## SrSe3 (No. 41)
r2SCAN+rVV10 results
unit cell volume: 452.8 Å³
number of atoms in the cell: 16